{"formula": "ordered Hf0.5Zr0.5O2", "sg": "P-1", "case": "oxygen vacancy, on the 2i (0.43, 0.17, 0.34) site", "xc": "DD-RSH-CAM", "remark": "further charges may be stable", "0–0 transition energy for hole capture starting from charge state +1 [eV]": 4.31, "lattice relaxation energy for hole capture by the +1 charge state [eV]": 1.16, "avg. phonon energy (h⁺ capture at q = +1) [meV]": 53, "lower bound on the Huang–Rhys factor S for hole capture in charge state +1": 21.8, "classical hole capture barrier (q = +1) [eV]": 2.13, "emission peak energy for radiative hole capture in charge state +1 [eV]": 3.15}
{"formula": "KO2Tl", "sg": "R-3m", "case": "nitrogen substitutional on oxygen", "xc": "r2SCAN with HSE06 band edges", "0–0 transition energy for hole capture starting from charge state -1 [eV]": 1.52, "lattice relaxation energy for hole capture by the -1 charge state [eV]": 0.60, "avg. phonon energy (h⁺ capture at q = -1) [meV]": 39, "lower bound on the Huang–Rhys factor S for hole capture in charge state -1": 15.2, "classical hole capture barrier (q = -1) [eV]": 0.36, "emission peak energy for radiative hole capture in charge state -1 [eV]": 0.92}
{"formula": "ordered Bi2Se1.5S1.5", "sg": "Pmc21", "case": "tin substitutional on bismuth, 2a (0, 0.09, 0)", "xc": "r2SCAN+rVV10 with HSE06 band edges", "remark": "further charges may be stable", "0–0 transition energy for electron capture starting from charge state 0 [eV]": 1.01, "reorganisation energy λ for electron capture by a centre of charge 0 [eV]": 0.29, "average vibrational quantum for electron capture by a centre of charge 0 [meV]": 24, "lower limit of the Huang-Rhys parameter for electron capture at q = 0": 11.9, "classical electron capture barrier for charge state 0 [eV]": 0.45, "peak emission energy Eem for electron capture at charge 0 (if radiative) [eV]": 0.72}
{"formula": "Ba2F10Mg3", "sg": "C2/m", "case": "oxygen substitutional on fluorine, on the 4i (0.37, 0, 0.26) site", "xc": "r2SCAN with HSE06 band edges", "0–0 transition energy for electron capture starting from charge state 0 [eV]": 5.10, "reorganisation energy λ for electron capture by a centre of charge 0 [eV]": 1.82, "average vibrational quantum for electron capture by a centre of charge 0 [meV]": 43, "lower limit of the Huang-Rhys parameter for electron capture at q = 0": 41.8, "peak emission energy Eem for electron capture at charge 0 (if radiative) [eV]": 3.28}
{"formula": "bixbyite yttrium oxide", "case": "strontium substitutional on yttrium, 8a (0, 0, 0)", "xc": "DD-RSH-CAM", "remark": "further charges may be stable", "0–0 transition energy for electron capture starting from charge state 0 [eV]": 5.12, "reorganisation energy λ for electron capture by a centre of charge 0 [eV]": 1.39, "average vibrational quantum for electron capture by a centre of charge 0 [meV]": 48, "lower limit of the Huang-Rhys parameter for electron capture at q = 0": 29.0, "classical electron capture barrier for charge state 0 [eV]": 2.52, "peak emission energy Eem for electron capture at charge 0 (if radiative) [eV]": 3.73}
{"formula": "La2MgNiO6", "sg": "R-3", "case": "Cr on Ni's site", "xc": "r2SCAN with HSE06 band edges", "remark": "Its formation energy is below zero at every Fermi level, so either the crystal takes up this defect in bulk, or a competing phase that would limit it isn't listed", "0–0 transition energy for hole capture starting from charge state 0 [eV]": 1.45, "lattice relaxation energy for hole capture by the 0 charge state [eV]": 0.58, "avg. phonon energy (h⁺ capture at q = 0) [meV]": 71, "lower bound on the Huang–Rhys factor S for hole capture in charge state 0": 8.1, "classical hole capture barrier (q = 0) [eV]": 0.33, "emission peak energy for radiative hole capture in charge state 0 [eV]": 0.88}
{"formula": "ZrTiO4", "sg": "P2/c", "case": "Al on Ti's site", "xc": "r2SCAN with HSE06 band edges", "0–0 transition energy for electron capture starting from charge state 0 [eV]": 3.75, "reorganisation energy λ for electron capture by a centre of charge 0 [eV]": 1.09, "average vibrational quantum for electron capture by a centre of charge 0 [meV]": 57, "lower limit of the Huang-Rhys parameter for electron capture at q = 0": 19.1, "peak emission energy Eem for electron capture at charge 0 (if radiative) [eV]": 2.66}
{"formula": "Cu4P8Si", "sg": "I41/a", "case": "phosphorus vacancy, 16f (0.15, 0.48, 0.1)", "xc": "r2SCAN with HSE06 band edges", "remark": "further charges may be stable", "0–0 transition energy for hole capture starting from charge state -2 [eV]": 1.35, "lattice relaxation energy for hole capture by the -2 charge state [eV]": 0.20, "avg. phonon energy (h⁺ capture at q = -2) [meV]": 22, "lower bound on the Huang–Rhys factor S for hole capture in charge state -2": 9.4, "classical hole capture barrier (q = -2) [eV]": 1.61, "emission peak energy for radiative hole capture in charge state -2 [eV]": 1.15}
{"formula": "orthorhombic scandium tungstate", "case": "magnesium substitutional on scandium", "xc": "r2SCAN with HSE06 band edges", "0–0 transition energy for electron capture starting from charge state 0 [eV]": 4.43, "reorganisation energy λ for electron capture by a centre of charge 0 [eV]": 0.96, "average vibrational quantum for electron capture by a centre of charge 0 [meV]": 76, "lower limit of the Huang-Rhys parameter for electron capture at q = 0": 12.6, "classical electron capture barrier for charge state 0 [eV]": 3.17, "peak emission energy Eem for electron capture at charge 0 (if radiative) [eV]": 3.48}
{"formula": "MgHgZn2Se4", "sg": "I-42m", "case": "Li on Hg's site", "xc": "r2SCAN+rVV10 with HSE06 band edges", "remark": "further charges may be stable", "0–0 transition energy for electron capture starting from charge state 0 [eV]": 1.75}
{"formula": "alpha-vanadium pentoxide", "case": "silicon substitutional on vanadium", "xc": "r2SCAN+rVV10 with HSE06 band edges", "0–0 transition energy for hole capture starting from charge state -1 [eV]": 1.96, "classical hole capture barrier (q = -1) [eV]": 0.24}
{"formula": "perovskite KMgF3", "sg": "Pm-3m", "case": "F vacancy", "xc": "r2SCAN with HSE06 band edges", "0–0 transition energy for hole capture starting from charge state 0 [eV]": 6.97, "lattice relaxation energy for hole capture by the 0 charge state [eV]": 1.80, "avg. phonon energy (h⁺ capture at q = 0) [meV]": 48, "lower bound on the Huang–Rhys factor S for hole capture in charge state 0": 37.4, "classical hole capture barrier (q = 0) [eV]": 3.73, "emission peak energy for radiative hole capture in charge state 0 [eV]": 5.17}